First-principles data

| Crystal | Space group | System | Theory | Bulk modulus [GPa] | measured |
|---|---|---|---|---|---|
| orthorhombic indium tantalum selenide (InTa2Se4) | Imm2 | - | r2SCAN+rVV10 | 49 | - |
| monoclinic ordered FrRb2I2.5Br0.5 | C2/m | - | PBEsol | 11 | - |
| orthorhombic Mn6O5F7 | Amm2 | - | r2SCAN+U | 124 | - |
| tetragonal TaSiAs | P4/nmm | - | LDA | 181 | - |
| TiV3C4 | Pm-3m | - | PET-OMAD-S (machine-learned potential) | 276 | - |
| cubic KSrMg4 intermetallic | F-43m | - | PBEsol | 22 | - |
| Mn11W3N14 | C2 | - | r2SCAN | 128 | - |
| triclinic mercury indium tin sulfide (HgIn32Sn8S31) | P1 | - | r2SCAN | 29 | - |
| tetragonal Tl2MnSiTe4 | I-42m | - | HSE06 | 22 | - |
| monoclinic Cu8Zn2Ga intermetallic | C2/m | - | r2SCAN | 147 | - |
| γ-MoNi3 | - | - | r2SCAN | 256 | - |
| Pb2PdBr6 | P21/c | - | r2SCAN+rVV10 | 28 | - |
| tetragonal barium gold arsenide (Ba2Au5As3) | P-4m2 | - | PET-OMat-S (machine-learned potential) | 63 | - |
| cubic Co7Ag intermetallic | Fm-3m | - | MACE-MPA-0 (machine-learned potential) | 181 | - |
| tetragonal CaAgSbO4 | I-4 | - | r2SCAN | 34 | - |
| rhombohedral Hf2MnOs3 intermetallic | R-3m | - | PET-OMat-S (machine-learned potential) | 222 | - |
| β-silicon nitride | - | - | r2SCAN+rVV10 | 257 | bulk modulus = 234 GPa (β) |
| Pd4Pt3P2 | P-1 | - | r2SCAN | 182 | - |
| triclinic GaPSeS3 | P1 | - | r2SCAN | 25 | - |
| orthorhombic TiNiSi | Pnma | - | r2SCAN | 187 | - |
| InAl3PSb3 | R3m | - | PBEsol | 56 | - |
| AgCuOS | P21/m | - | r2SCAN | 79 | - |
| Pd2AlSn | Pmc21 | 1 + 1 superlattice | MACE-MPA-0 (machine-learned potential) | 96 | - |
| orthorhombic lithium nickel silicide (Li2Ni5Si) | Pbam | - | r2SCAN | 155 | - |